Calculated properties

We ran r2SCAN+U on Mn2O6Ti (P42/mnm, #136) and found that its altermagnetic (AM) stabilisation energy ΔE = min(E_non-AM) − min(EAM) is -3.2 meV per magnetic atom. When V4O5 (I4/m) is calculated with r2SCAN+U, the altermagnetic (AM) stabilisation energy ΔE = min(E_non-AM) − min(EAM) is -25.7 meV per magnetic atom. We ran r²SCAN on O4ScTc (I41md, #109) and found that its altermagnetic (AM) stabilisation energy ΔE = min(E_non-AM) − min(EAM) is -115.2 meV per magnetic atom.